With r2SCAN, we obtain for RbK₂Cu₂Cl₆ (C2/m) a mean atomic spin moment of copper including its induced spin density of 0.50 μB.